DFT results

monoclinic AgHgPS₄ (space group Pc, No. 7) was studied in r²SCAN, where its largest longitudinal piezoelectric stress constant equals 0.45 C/m², its maximum d_33 over all directions equals 10.9 pC/N, its maximum shear piezoelectric charge constant equals 22.5 pC/N, its magnitude of the hydrostatic piezoelectric coefficient d_h equals 2.5 pC/N, its largest longitudinal piezoelectric voltage constant equals 89.1 mV m/N and its largest electromechanical coupling k_t² equals 2.6 %.
Within r²SCAN, SnB4S7 (space group Pmn21) is found to have a largest longitudinal piezoelectric stress constant of 0.48 C/m², a maximum d_33 over all directions of 3.7 pC/N, a maximum shear piezoelectric charge constant of 6.3 pC/N, a magnitude of the hydrostatic piezoelectric coefficient d_h of 5.6 pC/N, a largest longitudinal piezoelectric voltage constant of 33.7 mV m/N and a largest electromechanical coupling k_t² of 1.7 %.
orthorhombic K₂Zn₄Mn₂Si₄O₁₅ (space group Imm2, No. 44) was studied in r2SCAN+U and HSE06, where its largest longitudinal piezoelectric stress constant equals 0.08 C/m², its maximum d_33 over all directions equals 0.8 pC/N, its maximum shear piezoelectric charge constant equals 1.7 pC/N, its magnitude of the hydrostatic piezoelectric coefficient d_h equals 0.9 pC/N, its largest longitudinal piezoelectric voltage constant equals 13.5 mV m/N and its largest electromechanical coupling k_t² equals 0.1 %.
Within r²SCAN, cubic ZrOSe (space group P2₁3, No. 198) is found to have a largest longitudinal piezoelectric stress constant of 0.39 C/m², a maximum d_33 over all directions of 3.3 pC/N, a maximum shear piezoelectric charge constant of 5.7 pC/N, a magnitude of the hydrostatic piezoelectric coefficient d_h of 0.0 pC/N, a largest longitudinal piezoelectric voltage constant of 19.5 mV m/N and a largest electromechanical coupling k_t² of 0.4 %.
Within r2SCAN+rVV10 and r2SCAN, orthorhombic Sb₃AsS₆ (space group Pmc2₁, No. 26) is found to have a largest longitudinal piezoelectric stress constant of 0.69 C/m², a magnitude of the hydrostatic piezoelectric coefficient d_h of 5.4 pC/N, a largest longitudinal piezoelectric voltage constant of 52.0 mV m/N, a largest electromechanical coupling k_t² of 0.8 %, a largest effective transverse piezoelectric coefficient of a clamped film of 1.02 C/m² and a maximum thin-film energy harvesting figure of merit of 1.5 GPa.
Within r²SCAN, Ag2MgSiS4 (space group I-42m) is found to have a largest longitudinal piezoelectric stress constant of 0.34 C/m², a maximum d_33 over all directions of 7.4 pC/N, a maximum shear piezoelectric charge constant of 14.0 pC/N, a magnitude of the hydrostatic piezoelectric coefficient d_h of 0.0 pC/N, a largest longitudinal piezoelectric voltage constant of 103 mV m/N and a largest electromechanical coupling k_t² of 1.7 %.
Within r²SCAN, tetragonal Ag₂AlBS₄ (space group I-4, No. 82) is found to have a largest longitudinal piezoelectric stress constant of 0.33 C/m², a maximum d_33 over all directions of 7.3 pC/N, a maximum shear piezoelectric charge constant of 17.7 pC/N, a magnitude of the hydrostatic piezoelectric coefficient d_h of 0.0 pC/N, a largest longitudinal piezoelectric voltage constant of 92.1 mV m/N and a largest electromechanical coupling k_t² of 1.2 %.